First-principles data

At the r²SCAN level, tetragonal Ir1 Li1 Sn4 (I4/mcm) shows a bare conduction-electron plasma energy Ep of 2.86 eV, a minimum unscreened ħω_p over polarizations of 1.95 eV, a lowest plasmon energy ħω_pl of 14.89 eV, a solar-weighted absorptance of an optically thick sample of 41 %, a luminous transmittance of a 10 nm thick film of 16 % and a spectral width of the indefinite-permittivity range of 0.00 eV.